Formula & Symmetry & Case & Method & Mean lattice thermal conductivity at 300 K by the Boltzmann equation in r2SCAN, with one element's mass changed [W/(m K)] & Lattice thermal conductivity in its best direction at 300 K by the Boltzmann equation in r2SCAN, with one element's mass changed [W/(m K)] & Lattice thermal conductivity in its worst direction at 300 K by the Boltzmann equation in r2SCAN, with one element's mass changed [W/(m K)] & Ratio of the best direction's lattice thermal conductivity to the worst's at 300 K by the Boltzmann equation in r2SCAN, with one element's mass changed & Mean lattice thermal conductivity with one isotope of each element at 300 K by the Boltzmann equation in r2SCAN, with one element's mass changed [W/(m K)] & Mean width of the phonons, as a share of their frequency, at 300 K by the Boltzmann equation in r2SCAN, with one element's mass changed [%] \\
\hline
ZnSnAsP & #24 & temperature: 300, mass of: Zn, mass: 24.3 & Boltzmann equation in r2SCAN+rVV10, with Zn's mass set to 24.3 & 18.04 & 18.95 & 16.91 & 1.12 & 18.83 & 0.80 \\
LiGaGe-type LiBeSb & - & temperature: 300, grain: 20, mass of: Be, mass: 65.4 & Boltzmann equation in r2SCAN+rVV10, with Be's mass set to 65.4 & 5.69 & 6.31 & 5.37 & 1.18 & 5.73 & 2.05 \\
Sc$_{3}$In$_{5}$O$_{12}$ & #148 & temperature: 300, mass of: Sc, mass: 114.8 & Boltzmann equation in r2SCAN, with Sc's mass set to 114.8 & 11.20 & 11.40 & 11.10 & 1.03 & 11.20 & 1.75 \\
ZrSn$_{2}$O$_{6}$ & #162 & temperature: 300, mass of: Sn, mass: 72.6 & Boltzmann equation in r2SCAN, with Sn's mass set to 72.6 & 18.23 & 18.53 & 17.64 & 1.05 & 18.62 & 1.10 \\